Computed values

With MS2, we obtain for GeTiO3 (space group P4mm) a unit cell volume of 60.89 Å³ and a number of atoms in the cell of 5.
Calculations on trigonal Ge9C7 (space group P3m1, no. 156) with GFN1-xTB (tight binding) (remark: doubtful: it relaxed to a cell whose proportions differ from the given one's by over 8%) yield a unit cell volume of 230.7 Å³ and a number of formula units Z of 1.
Calculations on W3MoS5Se3 (space group P3m1) with HSE06+D3(BJ) yield a cell volume V (12 atoms) of 210.3 Å³ and a volume per atom of 17.52 Å³.
Calculations on Ni8GeSi7 (space group P-1) with r2SCAN yield a volume of the conventional unit cell of 386.2 Å³ and a number of formula units Z of 2.
Calculations on monoclinic Ni8In4Co (space group C2/m, no. 12) with PBEsol yield a unit-cell volume (Z = 2) of 341.9 Å³ and a volume per atom of 13.15 Å³.
Calculations on tetragonal SrLiSb (space group P4/nmm, no. 129) with HISS+SOC yield a unit cell volume of 166.3 Å³ and a number of atoms in the cell of 6.
With r2SCAN, we obtain for monoclinic GaBeF5 (space group C2/c, no. 15) a conventional cell volume of 336.0 Å³ and a number of formula units Z of 4.
Calculations on monoclinic Pt5Cr (space group Pm, no. 6) with HSE03 yield a conventional cell volume (Z = 1) of 91.44 Å³ and a volume per atom of 15.24 Å³.
With r2SCAN, we obtain for tetragonal Ga2AuPtLa (space group P4/nmm, no. 129) a cell volume V of 201.8 Å³ and a number of formula units Z of 2.
With PBEsol, we obtain for orthorhombic Pt2Nb3Ta5 (space group Amm2, no. 38) a volume of the unit cell of 340.7 Å³ and a number of formula units Z of 2.
Calculations on Sr2Zn(BO3)2 (space group C2/m) with r2SCAN yield a volume of the unit cell of 251.5 Å³, a number of formula units Z of 2 and a volume per atom of 11.43 Å³.
Calculations on tetragonal AlInSb2 (space group P-4m2, no. 115) with PBE yield a unit cell volume of 133.7 Å³ and a number of formula units Z of 1.
Calculations on Ruddlesden-Popper SrLa2Al2O7 (space group I4/mmm) with r2SCAN yield a volume of the unit cell of 289.7 Å³ and a number of formula units Z of 2.
Calculations on La3Ir2PdSn3 (space group P-62m) with r2SCAN yield a unit-cell volume of 209.8 Å³ and a number of atoms in the cell of 9.
With r2SCAN+rVV10, we obtain for cubic Pb6InSc (space group Fm-3m, no. 225) a conventional cell volume (32 atoms) of 897.9 Å³.
Calculations on hexagonal CrLiO3F (space group P63mc, no. 186) with r2SCAN+rVV10 yield a cell volume (12 atoms) of 136.7 Å³.